Computed values

compound	symmetry	theory	remark	result
europium(II) carbodiimide (EuCN2)	Pnma	DFT-r2SCAN	-	volume of the unit cell 257.0 Å³; number of formula units Z 4
As1 Cl1 Sr2	R-3m	r2SCAN+rVV10	-	volume of the unit cell (hexagonal axes) 367.6 Å³; number of formula units Z 3
In2AsSb	Pmm2	LDA+SOC	-	volume of the unit cell 95.39 Å³; number of formula units Z 1
Al1 B1 N6 Sc4	P3m1	DFT-PBEsol	-	volume of the unit cell 147.1 Å³; number of formula units Z 1
Br3 Mg3 Sn1	Pm-3m	DFT-PBEsol	-	volume of the unit cell (Z = 1) 182.8 Å³; volume per atom 26.12 Å³
ilmenite-type calcium metastannate	-	PBEsol+D3	-	volume of the unit cell (hexagonal axes) 403.2 Å³; number of formula units Z 6
F4 O2 Zn2	C2/m	r2SCAN+rVV10	-	volume of the unit cell 201.4 Å³; number of atoms in the cell 16
AlPS4	I-4	DFT-r2SCAN	-	volume of the unit cell 272.2 Å³; number of formula units Z 2
S1 Se2 Zn3	Cc	PET-MAD-S 1.6 (machine-learned potential)	-	volume of the unit cell (24 atoms) 519.2 Å³
Al5 As6 Ga1	Pmm2	PET-OMat-S (machine-learned potential)	-	volume of the unit cell 283.1 Å³; number of formula units Z 1
Fe2 Ni1 O6 Si1	P-3	r2SCAN+U	-	volume of the unit cell (Z = 6) 694.2 Å³; volume per atom 11.57 Å³
HfSI	P42/mmc	r2SCAN+rVV10	-	volume of the unit cell 311.9 Å³; number of atoms in the cell 12; volume per atom 25.99 Å³
Fe1 Pt1	Pm-3m	EAM (force field)	not the ground state	volume of the unit cell (2 atoms) 24.60 Å³
Al1 Pt2 V1	Fm-3m	DFT-r2SCAN	-	volume of the unit cell (Z = 4) 237.4 Å³
SrCa4CdSe6	C2/m	rev-vdW-DF2	-	volume of the unit cell (24 atoms) 638.1 Å³; volume per atom 26.59 Å³
wurtzite zinc monoselenide	-	DFT (LDA)	-	volume of the unit cell (Z = 2) 86.69 Å³
Mg2 Pd3 Sn1	C2/m	DFT-PBEsol	-	volume of the unit cell (Z = 2) 193.9 Å³
Ga24 La6 Sb29	P-3m1	DFT-PBEsol	-	volume of the unit cell (Z = 1) 1734 Å³; volume per atom 29.39 Å³
K4Ce3InSe8	R-3m	r2SCAN+rVV10	-	volume of the unit cell (hexagonal axes, Z = 3) 1447 Å³
Al1 Cr4 Cu1 S8	F-43m	DFT-PBE	-	volume of the unit cell 988.6 Å³; number of atoms in the cell 56; volume per atom 17.65 Å³
Co3 Hf2 In3 Zn3 Zr1	Imm2	DFT-PBEsol	-	volume of the unit cell 376.7 Å³; number of formula units Z 2
Cu1 S4 V2	Imm2	DFT-PBEsol	-	volume of the unit cell (Z = 2) 244.4 Å³
Mn2Ta5	I4/mmm	MACE-MPA-0 (machine-learned potential)	-	volume of the unit cell 228.3 Å³; number of atoms in the cell 14; volume per atom 16.31 Å³
perovskite potassium trifluorocobaltate(II)	-	r2SCAN-L	-	volume of the unit cell (5 atoms) 67.10 Å³
WPt	P4/mmm	DFT-PBE	-	volume of the unit cell 31.18 Å³; number of atoms in the cell 2
C2 Hf1 Si1	P3m1	PET-OMat-S (machine-learned potential)	-	volume of the unit cell 159.1 Å³; number of formula units Z 3; volume per atom 13.26 Å³
Heusler TiCo2Sn	-	DFT-PBE	-	volume of the unit cell (16 atoms) 226.0 Å³; volume per atom 14.12 Å³
In2BPAs2	I-4m2	DFT-PBE	-	volume of the unit cell 275.3 Å³; number of atoms in the cell 12
Mg4 Ni1 O5	Fdd2	r2SCAN+U	-	volume of the unit cell 3034 Å³; number of atoms in the cell 320
Sc3AsSe	R3m	DFT-r2SCAN	-	volume of the unit cell (hexagonal axes, Z = 3) 332.6 Å³
Ba2 Mg1 Si1	Amm2	SevenNet-0 (machine-learned potential)	-	volume of the unit cell (Z = 2) 301.1 Å³
Au1 In1 Ti1	F-43m	LAK	-	volume of the unit cell (12 atoms) 259.6 Å³